First-principles data

WC gives SiP2O7 (P63/m) a hole effective mass mh* harmonically averaged over directions of 1.811 mₑ.
DFT (r2SCAN) gives Ge3C (Imm2) a lowest optical-branch frequency at the BZ center (negative for an imaginary mode) of 34.12 cm^-1.
DFT (r2SCAN) predicts that MgBeSe2 (#8) (at 300 K) has a median mean free path of heat-carrying phonons of 100 nm, a v_median of heat-carrying phonons of 2.6 km s⁻¹ and a median τ of heat-carrying phonons of 38 ps.
r2SCAN + spin-orbit coupling gives SrTiN2 (#129) (remark: The undoped crystal's own electrons and holes change the coefficient by 10 μV/K or more up to 10¹⁸ per cm³ at 900 K, and the second set's often at heavier doping and lower temperature too. Those values hang on the gap, and on giving electrons and holes the same relaxation time. r2SCAN usually makes a gap too narrow. HSE06 gives these bands a gap of 1.94 eV) an intrinsic conductivity normalised by the relaxation time τ at 600 K of 0.00016 ×10¹⁸ per Ω m s and an intrinsic conductivity normalised by the relaxation time τ at 900 K of 0.012 ×10¹⁸ per Ω m s.
DFT (r2SCAN) predicts that MgZr2N3 (Pnma) has a B0 of 230 GPa.
DFT (r2SCAN) predicts that a neutral B vacancy in FeCo2B (Pnma) (B-rich) has an energy of formation with atoms fixed at their unrelaxed positions of 1.21 eV and a ΔM_net of 1.4 Bohr magnetons.
r2SCAN + spin-orbit coupling predicts that Rb6BaBr8 (Fm-3m) has a valence-band spin splitting of 0.00 meV, a coefficient α of the SOC-induced valence-band spin splitting of 0.00 eV Å, a spin splitting ΔCB of 0.00 meV and a k-linear conduction-band spin-splitting coefficient of 0.00 eV Å.
r2SCAN+U predicts that MgFeF5 (P21/c) (remark: without LO-TO splitting) has a highest optical phonon frequency at Γ of 663 cm^-1.
r2SCAN+rVV10 gives Si33.33O66.67 glass (remark: a learned potential made the glass) a volumetric mass density of 2.26 g/cm^3.
DFT (r2SCAN) predicts that SrGeS2 (#6) (remark: signs depend on the cell's orientation) has a second harmonic generation (SHG) coefficient d12 of -226 pm/V, a second harmonic generation (SHG) coefficient d11 of -53.6 pm/V, a second harmonic generation (SHG) coefficient d32 of -43.4 pm/V, a second harmonic generation (SHG) coefficient d33 of 29.6 pm/V, a second harmonic generation (SHG) coefficient d31 of -14.7 pm/V and a second harmonic generation (SHG) coefficient d13 of 14.0 pm/V.
r2SCAN with HSE06 band edges gives the Cl(O) defect in Bi2MgO4 (#12) (site 4i at 0.38 0 0.55, in the growth that favours it most) an E_form (EF at midgap) of 1.17 eV.
HSE06 + spin-orbit coupling predicts that holes in Sr2As6O11 (#1) has a Seebeck coefficient S at room temperature and doping concentration 1e+18 cm⁻³ of 613 uV/K, a Seebeck coefficient S at room temperature and doping concentration 1e+19 cm⁻³ of 416 uV/K, a Seebeck coefficient S at room temperature and doping concentration 1e+20 cm⁻³ of 225 uV/K and a Seebeck coefficient S at room temperature and doping concentration 1e+21 cm⁻³ of 69 uV/K.
DFT (r2SCAN) predicts that SrNp(PO4)2 (#64) has a mh* (∥ a) of 24 mₑ.
r2SCAN+rVV10 gives 37.7SnO2·18.2In2O3·32.5ZrO2·11.7Ga2O3 glass (remark: a learned potential made the glass) a harmonic cV at 500 K of 0.475 J g⁻¹ K⁻¹ and a harmonic cV at 600 K of 0.491 J g⁻¹ K⁻¹.
DFT (r2SCAN) predicts that YScO3 (#73) (at 600 K) has a lattice thermal conductivity of 3.9 W/m-K, a κL (isotopically pure) of 3.9 W/m-K, a polycrystalline lattice thermal conductivity (100 nm grain size) of 3.1 W/m-K, a lattice thermal diffusivity (D_lat) of 1.3 mm²/s, a heat capacity at constant volume (Cv) of 2.90 MJ/(m³ K) and a heat-capacity-weighted anharmonic phonon linewidth as a percentage of frequency of 4.5.
DFT (r2SCAN) gives Pa(SO4)2Cl (#164) an average Bader charge of Pa of 3.14 e, an average Bader charge of S of 4.13 e, an average Bader charge of Cl of -0.56 e and an average Bader charge of O of -1.35 e.